Simulation summary

crystal	space group	theory	result
C18H26Lu2N2O20	P-1	r2SCAN+rVV10	N-site Vzz -8.43 ×10²¹ V/m²; EFG asymmetry (N) 0.21; N quadrupolar coupling magnitude 4.16 MHz; highest N NQR frequency 3.34 MHz; Lu-site Vzz 7.01 ×10²¹ V/m²; EFG asymmetry (Lu) 0.44
TiFeCo2Ir2Ga2	P-4m2	DFT (r2SCAN)	Ti-site Vzz -0.03 ×10²¹ V/m²; EFG asymmetry (Fe) 0.00; Co-site Vzz -0.36 ×10²¹ V/m²; Co quadrupolar coupling magnitude 3.65 MHz
La2YGa	Cmcm	DFT (r2SCAN)	La-site Vzz 9.96 ×10²¹ V/m²; EFG asymmetry (La) 0.54; La quadrupolar coupling magnitude 49.6 MHz; highest La NQR frequency 10.3 MHz; Y-site Vzz 7.31 ×10²¹ V/m²; EFG asymmetry (Y) 0.01
Y4GaGe3	Pmm2	DFT (r2SCAN)	Ga-site Vzz -6.13 ×10²¹ V/m²; EFG asymmetry (Ga) 0.68; Ga quadrupolar coupling magnitude 25.4 MHz; highest Ga NQR frequency 13.6 MHz
strontium bromide (SrBr2)	Pnma	r2SCAN+rVV10	Sr-site Vzz 1.19 ×10²¹ V/m²; EFG asymmetry (Sr) 0.80; Sr quadrupolar coupling magnitude 8.79 MHz; highest Sr NQR frequency 1.39 MHz
hafnium nickel aluminum silicide Hf3NiAl3Si2	P-62m	DFT (r2SCAN)	Si-site Vzz -1.88 ×10²¹ V/m²; EFG asymmetry (Si) 0.00
Zr2NiZn intermetallic	P4/mmm	DFT (r2SCAN)	Zr-site Vzz -0.10 ×10²¹ V/m²; EFG asymmetry (Zr) 0.00; Zr quadrupolar coupling magnitude 0.432 MHz; highest Zr NQR frequency 0.130 MHz; Ni-site Vzz -1.13 ×10²¹ V/m²; EFG asymmetry (Ni) 0.00
Y4PdPt5 intermetallic	C2/m	DFT (r2SCAN)	Pd-site Vzz 8.25 ×10²¹ V/m²; EFG asymmetry (Pd) 0.70; Pd quadrupolar coupling magnitude 132 MHz; highest Pd NQR frequency 36.6 MHz
Ca8MgPt2 intermetallic	C2/m	DFT (r2SCAN)	Mg-site Vzz -0.73 ×10²¹ V/m²; EFG asymmetry (Mg) 0.24; Mg quadrupolar coupling magnitude 3.53 MHz; highest Mg NQR frequency 1.05 MHz
Y2OSeF2	P63/m	DFT (r2SCAN)	O-site Vzz 1.36 ×10²¹ V/m²; EFG asymmetry (O) 0.12; O quadrupolar coupling magnitude 0.842 MHz; highest O NQR frequency 0.252 MHz; Se-site Vzz -5.02 ×10²¹ V/m²; EFG asymmetry (Se) 0.57
gold monosulfide (AuS)	C2/m	r2SCAN+rVV10	S-site Vzz -7.50 ×10²¹ V/m²; EFG asymmetry (S) 0.17; S quadrupolar coupling magnitude 12.6 MHz; highest S NQR frequency 6.33 MHz
yttrium iron germanide Y3Fe2Ge7	Cmmm	DFT (r2SCAN)	Fe-site Vzz 1.05 ×10²¹ V/m²; EFG asymmetry (Fe) 0.20